r2SCAN predicts that monoclinic Tc$_4$MoLa$_5$LiKO$_{18}$(001) surface in Pc, #7 (remark: may be polar) has a surface energy of 1.40 J/m².

r2SCAN predicts that monoclinic InCdTlI$_2$Br$_4$ in C2, #5 has a unit-cell parameter a of 7.352 Å, a b-axis lattice constant of 12.31 Å, a cell parameter along the c axis of 7.433 Å, a mass density of 4.974 g cm⁻³, an average distance from each atom to its closest neighbor of 2.831 Å and a conventional unit cell angle β of 94.02 deg.

r2SCAN predicts that the $\mathrm{S_{N}}$–$\mathrm{C_{Ga}}$ center in wurtzite gallium mononitride (remark: the host may rearrange around C_Ga–S_N(0)) has a (+1/0) charge transition level above the VBM of 2.52 eV.

r2SCAN predicts that monoclinic NaLuS$_2$O$_8$ in P2$_1$/m, #11 has an a-axis hole mass m$_h$,a of 1.8 m_e and an effective mass of holes along c* of 37 m_e.

r2SCAN predicts that trigonal AlGeO₆Pa in #163 has a m$_h$ (∥ ab) of 2.1 m_e and a m$_h$* along c of 1.7 m_e.

PBEsol predicts that monoclinic intermetallic Sc$_2$HfZr$_3$Al$_6$ in C2, #5 (remark: doubtful: it relaxed to a cell whose proportions differ from the given one's by over 8%) has a N(E) within ~0.4 eV of E$_F$ of 0.763 states/eV per atom and a total energy with respect to the Imm2 configuration with 33% unlike-atom pairs of -2.890 meV per atom.

r2SCAN gives Y2SnSi in Amm2 a product of resistivity and electron mean free path along the least favourable axis of 73.5 ×10⁻¹⁶ Ω m².

PET-MAD-S 1.6 (machine-learned potential) gives hexagonal NbTiSiC in P6$_3$mc, #186 a min. optical phonon freq. at Γ (imag. as negative) of 103.8 cm^-1.

LDA predicts that bcc elemental iron in Im$\bar{3}$m, #229 (spins up-up-down) has a N(E) within ~0.4 eV of E$_F$ of 1.486 states/eV per atom, a spin polarization near the Fermi level of 9.08 %, a maximum local spin moment of 1.788 μB and a relative energy ΔE (FM start = 0) of 94.47 meV per Fe atom. When Fe (bcc, Im-3m) is measured, the ordered moment is 2.2 μB (for Fe, 0 K, neutron diffraction).

r²SCAN+rVV10 gives hexagonal VC (vanadium(IV) carbide) in P6$_3$/mmc, #194 a compression modulus of 325 GPa.

r²SCAN with spin–orbit coupling gives rhombohedral copper magnesium tin sulfide (Cu$_2$MgSn$_3$S$_8$) in R$\bar{3}$m, #166 (remark: The undoped crystal's own electrons and holes change the coefficient by 10 μV/K or more up to 10¹⁸ per cm³ at 600 K and up to 10¹⁹ at 900 K, and the second set's often at heavier doping and lower temperature too. Those values, of which some even have their sign reversed, hang on the gap, and on giving electrons and holes the same relaxation time. r2SCAN usually makes a gap too narrow. HSE06 gives these bands a gap of 1.40 eV) a ratio of a-axis electrical conductivity to relaxation time at 600 K without doping of 0.0071 ×10¹⁸ per Ω m s, a ratio of a-axis electrical conductivity to relaxation time at 900 K without doping of 0.17 ×10¹⁸ per Ω m s, a c-axis electrical conductivity per relaxation time σ/τ of the undoped material at 600 K of 0.0073 ×10¹⁸ per Ω m s and a c-axis electrical conductivity per relaxation time σ/τ of the undoped material at 900 K of 0.16 ×10¹⁸ per Ω m s.

r²SCAN+U predicts that Ba2Ti2F11 in P3221 has a μ_0M_s of 0.053 T.

r2SCAN predicts that monoclinic calcium platinum arsenide (Ca$_2$Pt$_6$As) in C2/m, #12 has an imaginary dielectric function ε$_2$ (interband only) at 3 eV of 12 and an imaginary dielectric function ε$_2$ (interband only) at 5 eV of 6.4.

r2SCAN gives orthorhombic intermetallic Ca$_2$Ni$_2$Rh in Immm, #71 a net magnetic moment μ of 0.00 μB per atom.

r2SCAN predicts that rhombohedral chromium tin selenide (CrSnSe$_3$) in R$\bar{3}$, #148 has a Pugh's ratio B/G of 2.39, a longitudinal speed of sound of 4.17 km/s, a transverse speed of sound of 2.16 km/s, a mean sound speed of 2.42 km/s, a θ$_D$ of 251 K and a minimum lattice thermal conductivity κ$_{min}$ of 0.57 W m⁻¹ K⁻¹.

r2SCAN predicts that H-type La2Si2O7 in P-1 (+1.5% uniaxial strain along [010]) has an E(ε) − E(0) of 1.332 meV per atom and a σ (uniaxial, tension positive) of 2.133 GPa.

r²SCAN+rVV10 predicts that Pm$\bar{3}$m Sc$_3$InN (111) on top of R$\bar{3}$m RbDyO$_2$ (0001), coincidence cell 2 (remark: this method failed a lab check: work of separation) has a work of separation W$_{sep}$ of 0.440 J/m².

PET-MAD-S 1.6 (machine-learned potential) predicts that tetragonal intermetallic Sc$_3$TiPd$_4$ in I4/mmm, #139 has an E$_f$ of -0.81 eV atom⁻¹.

r²SCAN+rVV10 shifted to the HSE06 gap gives monoclinic Ca$_6$Te$_5$Se in C2/m, #12 a computed blueshift of the absorption onset from the bandgap of 1.00 eV, an absorption threshold for vertical transitions at α = 10 μm⁻¹ of 3.51 eV, an α$_{dir}$(589 nm) of 0.00 per μm and an ideal solar conversion efficiency of a 0.5 micron thick PV cell without phonon-assisted absorption of 1.7 %.

r2SCAN predicts that hexagonal TiHfSbP in P6$_3$mc, #186 has an electronic density of states at the Fermi level N(E$_F$) of 0.26 per eV per atom.

r2SCAN gives EuRhIrSi2 in I-4m2 an absolute value of the spin moment μ$_S$ at the Eu site (SOC included) of 6.65 μB.

r2SCAN predicts that tetragonal titanium tantalum silicide (TiTa$_2$Si$_2$) in P4/mbm, #127 has a spectral extent of optical hyperbolicity of 0.00 eV and a mean interband ε″ (800–2500 nm) of 43.

r2SCAN predicts that tetragonal zinc gallium chromium selenide (Zn$_3$Ga$_2$Cr$_{12}$Se$_{24}$) in I$\bar{4}$m2, #119 has an E_above_hull of 1 meV per atom, an energy of cohesion of 3.59 eV atom⁻¹ and a mass density of 5.42 g cm⁻³.

r²SCAN+rVV10 gives Rb2Ra2O3 in C2/m a CBM effective mass of 0.43 m_e.

r²SCAN+rVV10 shifted to the HSE06 gap predicts that triclinic C$_{12}$H$_{11}$ClN$_4$O$_2$ in P$\bar{1}$, #2 has an absorption threshold for vertical transitions at α = 1 μm⁻¹ of 3.69 eV, a computed blueshift of the absorption onset from the bandgap of 0.01 eV, an absorption threshold for vertical transitions at α = 10 μm⁻¹ of 3.71 eV, an α$_{dir}$(589 nm) of 0.00 per μm and an ideal solar conversion efficiency of a 0.5 micron thick PV cell without phonon-assisted absorption of 0.6 %.

r2SCAN predicts that La$_5$Si$_3$ on a Si (001) substrate, with Mg segregation has an areal energy density of the interface of 0.15 J/m².

HSE06 gives hexagonal PtO$_2$ (platinic oxide) in P6$_3$mc, #186 an ion-clamped dielectric constant of 6.71, an index of refraction of 2.59, a n$_{max}$ − n$_{min}$ of 1.110, a below-bandgap Fresnel reflectance of 0.196 and an α$_{el}$ of 5.44 Å³ per formula unit.

r2SCAN predicts that monoclinic Bi$_2$BaB$_4$O$_{10}$ in P2$_1$/c, #14 has an ion-clamped dielectric constant of 3.85, a vibrational part of the static dielectric constant of 10.1, an index of refraction of 1.96, a n$_{max}$ − n$_{min}$ of 0.057, a below-bandgap Fresnel reflectance of 0.106 and an α$_{el}$ of 23.0 Å³ per formula unit.

r2SCAN gives orthorhombic calcium zinc phosphide (Ca$_2$ZnP$_2$) in Cmc2$_1$, #36 a largest linear electro-optic coefficient of 1.10 pm/V, a largest EO figure of merit n³r of 26.0 pm/V and a maximum electro-optic figure of merit n³r/ε (ε along the field) of 1.62 pm/V.

r²SCAN+U gives rhombohedral gallium aluminum chromium oxide (Ga$_2$AlCrO$_6$) in R3, #146 an EFG tensor eigenvalue V$_{zz}$ for Al of 0.25 ×10²¹ V/m², an asymmetry parameter η of the Al EFG tensor of 0.01, a magnitude of e²qQ/h at the Al site of 0.903 MHz, a highest ν$_{NQR}$(Al) of 0.271 MHz, an EFG tensor eigenvalue V$_{zz}$ for Cr of 0.152 ×10²¹ V/m² and an asymmetry parameter η of the Cr EFG tensor of 0.05.

PBEsol predicts that tetragonal hafnium zirconium titanium oxide (Hf$_2$ZrTiO$_8$) in P$\bar{4}$2m, #111 (remark: doubtful) has a CBM effective mass of 1.92 m_e.

r2SCAN predicts that monoclinic silver bismuth fluoride (Ag$_3$BiF$_6$) in P2$_1$/c, #14 has a Bader volume averaged over Ag sites of 19.2 Å³, a Bader volume averaged over Bi sites of 17.0 Å³ and a Bader volume averaged over F sites of 14.1 Å³.